DFT results

Within r²SCAN+rVV10, tetragonal VNi3(001) on a rhombohedral Cs2O(0001) substrate is found to have a minimum interfacial distance of 3.22 Å and an interfacial dipole of 2.95 eV. Within r2SCAN meta-GGA, LaPtAu (Imm2) is found to have a lanthanum 5d density of states at the Fermi energy per eV per lanthanum atom of 0.83, a lanthanum 4f density of states at the Fermi energy per eV per lanthanum atom of 0.077, a platinum 5d density of states at the Fermi energy per eV per platinum atom of 0.16 and a gold 5d density of states at the Fermi energy per eV per gold atom of 0.071. Within r²SCAN+U, Cs2Ac2PuO6 (C2/m) is found to have a Pu spin moment magnitude (with SOC) of 3.41 μ_B and a total spin mag. moment incl. SO coupling of 3.86 μB per formula unit. Li4Pt2CdZn (P-4m2) was studied in r2SCAN meta-GGA, where its volume per atom equals 15 Å3/atom. MgAg5 (Cmmm) was studied in r2SCAN meta-GGA, where its minimum magnesium–silver bond distance d_min equals 2.89 Å and its shortest Ag–Ag distance equals 2.90 Å. Within r²SCAN shifted to the HSE06 gap, Na2Se2O7 (P-1) is found to have a static refractive index n(0) of 1.67, an ε_inf of 2.79, a refractive index at a wavelength of 589 nm of 1.69, a long-wavelength Δn of 0.022, a birefringence (λ = 589 nm) of 0.021 and a ν_d of 45. LaAu2Zn6 (P4/mmm) was studied in r2SCAN meta-GGA, where its principal component of the electric field gradient at the lanthanum site equals 8.41 ×10²¹ V/m², its EFG asymmetry parameter η at the La site equals 0.00, its abs(C_Q) for La equals 41.9 MHz and its max. NQR freq. (La) equals 8.97 MHz. Neutral antisite Zn on the Sn sublattice (Zn_Sn) in Cu2ZnSnO4 (C2/m) (32-atom cell, from the pure elements) was studied in r²SCAN+D3(BJ), where its energy of formation equals 1.7 eV.